Simulation summary

formula, symmetry, theory, result
tetragonal BaTa7O9, No. 123, DFT-PBEsol, cell volume V 215.0 Å³; number of formula units Z 1
Sr2Ca2Cd2As2SbP, Cm, DFT-PBEsol, cell volume V 532.7 Å³; number of atoms in the cell 20
monoclinic RhH3, No. 12, r2SCAN+rVV10, cell volume V (Z = 12) 323.0 Å³; volume per atom 6.730 Å³
tetragonal Fe2Co2Ni, No. 107, DFT-PBEsol, cell volume V 108.3 Å³; number of atoms in the cell 10
tetragonal BaCu2InSe4, No. 121, r2SCAN+rVV10, cell volume V 398.4 Å³; number of atoms in the cell 16; volume per atom 24.90 Å³
Rb2Pb2Se3, C2/c, DFT (r2SCAN), cell volume V (Z = 4) 986.7 Å³
LuInO3, Ibca, hybrid DFT (HSE06), cell volume V 1086 Å³; number of atoms in the cell 80
cubic Mn2IrPt, No. 225, DFT-PBE, cell volume V 231.4 Å³; number of atoms in the cell 16; volume per atom 14.46 Å³